{"compound": "triclinic C₂₄H₁₈CuN₂O₈", "space_group": "P1̄", "method": "r2SCAN+rVV10 shifted to the HSE06 gap", "refractive index at long wavelengths": 1.78, "electronic permittivity": 3.16, "refractive index at 589 nm": 1.85, "birefringence at long wavelengths": 0.394, "birefringence at 589 nm": 0.463, "onset of direct absorption at 1 per μm [eV]": 2.52}
{"compound": "rhombohedral U₂SbTe", "space_group": "R3̄m", "method": "r2SCAN+rVV10", "formation energy [eV per atom]": -0.8}
{"compound": "melanothallite (Cu₂OCl₂)", "method": "r2SCAN meta-GGA", "bulk modulus [GPa]": 41}
{"compound": "tetragonal Mn₃AsPo₂", "space_group": "I4/mmm", "method": "r2SCAN+rVV10", "density [g/cm³]": 6.48, "energy above competing phases [meV/atom]": 70, "cohesive energy [eV/atom]": 3.36}
{"compound": "Co2UN2", "space_group": "P21/c", "method": "r2SCAN meta-GGA", "formation energy [eV per atom]": -0.9}
{"compound": "tetragonal Au₂CdSiSe₄", "space_group": "I4̄2m", "method": "WC", "calculated band gap [eV]": 0.0}
{"compound": "Al₄C₂.₈₇₅Si₀.₁₂₅", "space_group": "R3̄m", "system": "random-alloy phase", "method": "r2SCAN meta-GGA", "mixing energy [meV/atom]": 62.7, "interaction parameter [eV per shared site]": 3.664, "density [g/cm³]": 2.93, "volume above Vegard's law [%]": 0.3}
{"compound": "rhombohedral Rb₃Y₃PuS₈", "space_group": "R3̄m", "method": "r2SCAN+rVV10", "electrons per atom (filled shells, S 3p)": 4.8, "band centre from the valence band top (filled shells, S 3p) [eV]": -1.74}
{"compound": "Ta2NbCo6Ga3", "space_group": "Immm", "method": "MACE-MPA-0 (machine-learned potential)", "formation energy [eV per atom]": -0.3}
{"compound": "orthorhombic Mg₅Pd₆Al", "space_group": "Immm", "method": "r2SCAN meta-GGA", "colour CIELAB (L*)": 83, "colour CIELAB (a*)": 2, "colour CIELAB (b*)": 14, "colour CIELAB (C*)": 14}
{"compound": "Cu2ZnHfS4", "space_group": "I-42m", "system": "+0.8% biaxial strain in the (001) plane", "method": "r2SCAN meta-GGA", "lowest optical phonon at the zone centre (negative if imaginary) [cm⁻¹]": 66.89, "mean electronic relative permittivity": 7.459, "long-wavelength refractive index (mean over directions)": 2.731}
{"compound": "GdHf3Ti8O23Cl", "space_group": "P1", "method": "HSE06 hybrid DFT", "calculated band gap [eV]": 4.3}
{"compound": "hexagonal AlZr₄N₃", "space_group": "P6₃/mmc", "method": "r2SCAN meta-GGA", "bulk modulus [GPa]": 190}
{"compound": "monoclinic RbAcCuO₃", "space_group": "C2/m", "method": "r2SCAN meta-GGA", "mean electron effective mass [electron masses]": 1.60}
{"compound": "orthorhombic CsAgThSe₃", "space_group": "Cmcm", "method": "r2SCAN meta-GGA", "r2SCAN gap without the coupling [eV]": 2.42}
{"compound": "monoclinic Cu₂Ta₄O₁₁", "space_group": "C2", "method": "r2SCAN+U", "density [g/cm³]": 8.15, "energy above competing phases [meV/atom]": 25}
{"compound": "tetragonal Mn₄Ir₂GaSi", "space_group": "P4̄m2", "method": "r2SCAN meta-GGA", "field gradient Vzz (Ga) [×10²¹ V/m²]": -1.40, "field gradient's asymmetry (Ga)": 0.00, "quadrupole coupling size (Ga) [MHz]": 5.79, "highest NQR line (Ga) [MHz]": 2.90, "field gradient's asymmetry (Si)": 0.00}
{"compound": "monoclinic BaTi₂O₅", "space_group": "C2", "method": "r2SCAN meta-GGA", "formation energy [eV per atom]": -3.4}
{"compound": "Sc4Rh3Sn", "space_group": "P4/mmm", "system": "(001) surface", "method": "RPBE", "adsorption energy of N by RPBE [eV]": -2.61}
{"compound": "monoclinic Pb₃Bi(PO₄)₃", "space_group": "Cc", "method": "optB88-vdW", "lattice constant a [Å]": 10.451, "lattice constant b [Å]": 14.747, "lattice constant c [Å]": 9.043, "cell angle β [degrees]": 125.19}
{"compound": "rhombohedral SrLaAsSe", "space_group": "R3m", "system": "calculated at 300 K", "method": "r2SCAN+rVV10", "lattice thermal conductivity within one 100 nm grain (a) [W/(m K)]": 6.7, "lattice thermal conductivity within one 100 nm grain (b) [W/(m K)]": 6.7, "lattice thermal conductivity within one 100 nm grain (c) [W/(m K)]": 4.6}
{"compound": "trigonal LaAlTeO₆", "space_group": "P312", "system": "temperature: 300", "method": "r2SCAN meta-GGA", "lattice thermal conductivity along c at 300 K by the Boltzmann equation in r2SCAN [W/(m K)]": 7.26}
{"compound": "CsSc2ThAsTe3", "space_group": "P-3m1", "method": "r2SCAN meta-GGA", "density [g/cm³]": 6.11, "energy above competing phases [meV/atom]": 23, "cohesive energy [eV/atom]": 4.51, "states at Fermi level [per eV per atom]": 0.31}
{"compound": "YMnSi2", "space_group": "P21/m", "method": "r2SCAN meta-GGA", "mean Bader basin volume (Y) [Å³]": 15.7, "mean Bader basin volume (Mn) [Å³]": 13.7, "mean Bader basin volume (Si) [Å³]": 20.1}